{"compound": "P31c Si3N4(10-10) on Pm-3m KMgF3(110)", "method": "r2SCAN+rVV10 with HSE06 band edges", "valence offset (film less substrate) [eV]": 3.80, "conduction offset (film less substrate) [eV]": 0.146}
{"compound": "tetragonal AgGaS2 (110)/tetragonal ZnGeP2 (110) interface", "method": "r2SCAN+rVV10 with HSE06 band edges", "remark": "this method missed its lab check", "valence offset (film less substrate) [eV]": -0.75, "conduction offset (film less substrate) [eV]": -0.34}